cubic ZrCu4Zn [F-43m]; r2SCAN; calculated bandgap 0.00 eV
rhombohedral YPdAl4Ge2 [R-3m]; r2SCAN; calculated bandgap 0.00 eV
trigonal InScPt2Ga2 [P-3m1], pressurized to 5 GPa; HSE06; calculated bandgap 0.00 eV
monoclinic AgCdBr3 [P2_1/m]; HSE06; calculated bandgap 2.69 eV
trigonal CsCaTbBr6 [P-31c]; HSE06 (remark: 4f levels left out); calculated bandgap 5.93 eV
PaMnH6 [R-3m]; HSE06; calculated bandgap 1.27 eV
tetragonal Na2SiMoN4 [I-4]; HISS; calculated bandgap 4.05 eV
SrAg3Sb2 [C2/m]; HSE06; calculated bandgap 0.00 eV
rhombohedral TlY3O6 [R-3]; HSE06; calculated bandgap 3.68 eV
Ca2AgScTe4 [P2/m]; HSE06; calculated bandgap 0.86 eV
orthorhombic Al5AsSe4 [Immm]; AM05; calculated bandgap 0.00 eV
orthorhombic BAl3P2As2 [Pmm2]; r2SCAN; calculated bandgap 0.98 eV